Formula  Space group  Theory  Remark  Result
W₂Ta₂Se₇Te  #6  r2SCAN+D3(BJ)  -  cell volume V 263.1 Å³; number of formula units Z 1
UVN2  Pnma  DFT-r2SCAN  -  unit cell volume 184.0 Å³; number of formula units Z 4
1T-hafnium disulphide  -  PET-OMAD-S+D3(BJ) (machine-learned potential)  -  cell volume V (Z = 1) 60.76 Å³; volume per atom 20.25 Å³
SrAuScTe3  Pnma  r2SCAN+rVV10  -  cell volume V (Z = 4) 686.9 Å³
Y₃Mg₃PtSi₂  #189  DFT-r2SCAN  -  unit-cell volume 192.4 Å³; number of atoms in the cell 9
Ba₂ScNaO₄  #123  MACE-MPA-0 (machine-learned potential)  -  unit-cell volume 153.4 Å³; number of atoms in the cell 8
K₅AgSe₃  #189  DFT-r2SCAN  -  cell volume V 328.2 Å³; number of formula units Z 1
TiCu₂  #63  EAM (force field)  doubtful: it relaxed to a cell whose proportions differ from the given one's by over 8%  cell volume V 166.6 Å³; number of atoms in the cell 12
ZrTi₅N  #8  DFT-r2SCAN  -  volume of the conventional unit cell (Z = 2) 228.6 Å³
Ba2OTe  P4/nmm  PET-OMAD-S (machine-learned potential)  -  unit cell volume (Z = 2) 250.0 Å³
SiSn  R3m  DFT (LDA)  -  volume of the unit cell (hexagonal axes) 1111 Å³; number of formula units Z 21; volume per atom 26.46 Å³
CaPdTe  P-6m2  PET-MAD-S 1.6 (machine-learned potential)  -  unit cell volume (Z = 1) 73.83 Å³
scandium aluminate (ScAlO₃)  #148  MACE-MPA-0 (machine-learned potential)  -  unit cell volume (hexagonal axes) 297.6 Å³; number of formula units Z 6
CO2  P6422  PW91  -  cell volume V (Z = 3) 74.90 Å³; volume per atom 8.322 Å³
ZrTiAg₂Cu₂In₂  #115  AM05  -  unit cell volume 134.5 Å³; number of atoms in the cell 8
Ra4Pt2Se  R-3m  r2SCAN+rVV10  -  volume of the unit cell (hexagonal axes) 867.3 Å³; number of formula units Z 3
ordered Zr₀.₅Ti₀.₅Si  #11  SevenNet-0 (machine-learned potential)  -  volume of the conventional unit cell 131.4 Å³; number of atoms in the cell 8; volume per atom 16.43 Å³
CsCl-type ruthenium monosilicide  -  DFT-PBEsol  -  cell volume 24.77 Å³; number of formula units Z 1
ZnInGaTe2S2  C2  r2SCAN+rVV10  -  cell volume 380.0 Å³; number of formula units Z 2
potassium lutetium sulfide (KLuS₂)  #166  DFT-HSE06  -  conventional cell volume (hexagonal axes) 301.6 Å³; number of formula units Z 3
AlInN₂  #26  vdW-DF3-opt2  -  unit cell volume 103.8 Å³; number of formula units Z 2; volume per atom 12.98 Å³
Sc₂OsPd  #123  DFT-HSE06  -  unit cell volume 68.46 Å³; number of atoms in the cell 4
Ni₂PtUO₈  #65  r2SCAN+U  -  cell volume V 270.7 Å³; number of atoms in the cell 24
CoFeSi₂O₆  #14  r2SCAN+U  -  unit-cell volume 434.0 Å³; number of atoms in the cell 40